* rhombohedral MgSe (magnesium selenide) [R3m, No. 160]: N12 unit cell volume (hexagonal axes) 616.0 Å³, number of atoms in the cell 24, volume per atom 25.67 Å³
* Hf2Ti2N3 [C2/m]: r2SCAN unit cell volume 168.0 Å³, number of atoms in the cell 14
* rhombohedral Co3Os4 [R-3m, No. 166]: r2SCAN unit cell volume (hexagonal axes, Z = 3) 285.4 Å³
* orthorhombic AuGeNbO5 [Pca21, No. 29]: r2SCAN unit cell volume (Z = 8) 732.2 Å³
* PbZrO3 [R-3c]: r2SCAN unit cell volume (hexagonal axes, Z = 6) 424.8 Å³
* Mo2OsAl4B2 [Cmmm]: r2SCAN unit cell volume 221.6 Å³, number of formula units Z 2
* rhombohedral Cd3Hg2S4Te [R3m, No. 160]: PET-MAD-S 1.6 (machine-learned potential) unit cell volume (hexagonal axes) 820.8 Å³, number of formula units Z 3
* gamma-trigermanium tetranitride [Fd-3m, No. 227]: revPBE unit cell volume 582.4 Å³, number of formula units Z 8
* hexagonal Ni2ZnAs2 [P63mc, No. 186]: r2SCAN+rVV10 unit cell volume 144.0 Å³, number of formula units Z 2
* α-quartz germanium(IV) oxide: PBE unit cell volume (Z = 3) 127.6 Å³
* GaIn2 [Fm-3m]: PBE unit cell volume (Z = 4) 324.3 Å³
* MnZnTe2 [R3m]: LDA (remark: not the ground state) unit cell volume (hexagonal axes, 12 atoms) 333.3 Å³, volume per atom 27.77 Å³
* trigonal HfNb3Ga2N2 [P3m1, No. 156]: r2SCAN unit cell volume 115.4 Å³, number of atoms in the cell 8
* monoclinic Bi2CrSbS6 [P21/m, No. 11]: r2SCAN unit cell volume 968.0 Å³, number of atoms in the cell 40
* Te2As2Se [R-3m]: HSE06+D3 unit cell volume (hexagonal axes, Z = 3) 389.4 Å³
* rhombohedral Li4CaP2 [R-3m, No. 166]: r2SCAN unit cell volume (hexagonal axes) 347.8 Å³, number of formula units Z 3
* trigonal Na3F2Cl [P-3m1, No. 164]: PET-MAD-S 1.6 (machine-learned potential) unit cell volume (6 atoms) 90.76 Å³, volume per atom 15.13 Å³
* rhombohedral Pd3Te2 [R32, No. 155]: LDA unit cell volume (hexagonal axes, 15 atoms) 303.8 Å³
* SnSi3C [Cm]: PBEsol unit cell volume 349.1 Å³, number of atoms in the cell 20
* La2Ni4PdGa3 [P-4m2]: r2SCAN unit cell volume (Z = 1) 173.0 Å³
* Cd2AsI [P3m1]: PBE+D3(BJ) unit cell volume 132.8 Å³, number of atoms in the cell 4
* orthorhombic LiBaNpTe3 [Cmcm, No. 63]: r2SCAN+rVV10 unit cell volume (Z = 4) 799.4 Å³
* cubic MgPtCuSn [F-43m, No. 216]: optPBE-vdW unit cell volume 273.8 Å³, number of atoms in the cell 16, volume per atom 17.11 Å³
* tetragonal europium(III) vanadate [I41/amd, No. 141]: r2SCAN unit cell volume 334.3 Å³, number of atoms in the cell 24, volume per atom 13.93 Å³
* rhombohedral Sn2Ge3Te5 [R-3m, No. 166]: PBEsol unit cell volume (hexagonal axes) 833.3 Å³, number of formula units Z 3
* monoclinic ScIn2AlGaN5 [Cm, No. 8]: PET-OMat-S (machine-learned potential) unit cell volume 273.7 Å³, number of formula units Z 2
* Ca2Au2Pb [P4/mbm]: r2SCAN unit cell volume 249.0 Å³, number of formula units Z 2, volume per atom 24.90 Å³
* triclinic Y2RuO7 [P-1, No. 2]: r2SCAN+rVV10 unit cell volume (80 atoms) 1096 Å³
* trigonal Co3Al2Fe [P-3m1, No. 164]: WC unit cell volume (6 atoms) 67.68 Å³
* hexagonal LiGeN [P63mc, No. 186]: r2SCAN+rVV10 unit cell volume 71.52 Å³, number of atoms in the cell 6
* RbNaIrF6 [P312]: SevenNet-0 (machine-learned potential) unit cell volume (9 atoms) 171.7 Å³
* orthorhombic YZn2AlGa [F222, No. 22]: PBEsol unit cell volume 352.6 Å³, number of formula units Z 4, volume per atom 17.63 Å³